Compound, Symmetry, Theory, Calculated band gap [eV]
tetragonal intermetallic TaPd₂In, "P4/mmm, tetragonal", r2SCAN, 0.0